PET-OMat-S (machine-learned potential) predicts that L10 CuAu (space group #123) (-1.6% uniaxial strain along [001]) has a lowest optical phonon at the zone centre (negative if imaginary) of 151.7 cm⁻¹.

mBEEF predicts that intermetallic TiCoCu (space group #63) has a density of states within about 0.2 eV of the Fermi level of 0.401 states/eV per atom.

r2SCAN+rVV10 predicts that NiAs-type ScTe (space group P63/mmc) has a percent change of axes for 1 percent of volume (a) of 0.46 and a percent change of axes for 1 percent of volume (c) of 0.08.

r2SCAN+rVV10 with HSE06 band edges gives 1L PtSe2 supported on W (110) (remark: the sheet didn't stay whole; this method failed a lab check: a barrier's change between two contacts, against spectra) an electron barrier of 1.18 eV and a hole barrier of 0.561 eV.